Crystal  Space group  Functional  Electron mass (along b) [m_e]
monoclinic AgUBr$_{5}$  No. 15  r²SCAN+rVV10  40